Calculated properties

r2SCAN predicts that Y2CuGe3 (Fmmm, no. 69) has a cell volume (Z = 8) of 952.3 Å³.
HISS gives AuNi2Zn (I-4m2, no. 119) a volume of the unit cell (8 atoms) of 102.4 Å³.
HSE06 predicts that Sr2HfZrO6 (P2_1/c, no. 14) has a unit-cell volume (20 atoms) of 274.4 Å³ and a volume per atom of 13.72 Å³.
HSE06 gives RbCO (Fmmm, no. 69) a volume of the unit cell (Z = 8) of 455.6 Å³.